DFT results

* Al4CaSrPo8 (P422): DFT (PBEsol) conventional cell volume 469.5 Å³, number of formula units Z 1
* hexagonal FeGe (P6/mmm): DFT (PBEsol) conventional cell volume (6 atoms) 82.73 Å³
* KCuFe2Se4 (potassium copper iron selenide) (P2): r2SCAN meta-GGA conventional cell volume (Z = 1) 214.3 Å³, volume per atom 26.79 Å³
* Rh4AgLi (Pmmm): MACE-MPA-0 (machine-learned potential) conventional cell volume (Z = 1) 86.46 Å³
* CsCuC2 (cesium copper carbide) (P42/mmc): PET-OMat-S+D3(BJ) (machine-learned potential) conventional cell volume (Z = 2) 218.6 Å³
* D022 VPt3 (I4/mmm): r2SCAN meta-GGA conventional cell volume 117.9 Å³, number of formula units Z 2, volume per atom 14.74 Å³
* TaLaN2S (P4mm): SCAN+rVV10 conventional cell volume 88.85 Å³, number of atoms in the cell 5
* BC2N (Pmm2): DFT-LDA conventional cell volume (Z = 1) 22.87 Å³, volume per atom 5.718 Å³
* intermetallic Hf6Mo2WPd3 (Cmmm): SevenNet-l3i5 (machine-learned potential) conventional cell volume 440.3 Å³, number of formula units Z 2, volume per atom 18.35 Å³
* TiHf2SiO8 (I-4m2): PET-OMat-S (machine-learned potential) conventional cell volume 279.8 Å³, number of formula units Z 2
* InTeBr (P21/c): r2SCAN+rVV10 conventional cell volume 416.9 Å³, number of formula units Z 4
* K2S3 (potassium sulfide) (Cmc21): r2SCAN meta-GGA conventional cell volume (Z = 4) 544.4 Å³, volume per atom 27.22 Å³